First-principles data

At the r2SCAN+U level, AlCrCl6 (R3) (remark: the magnetic order is undecided) shows a total magnetic moment of 3.00 μB per formula unit.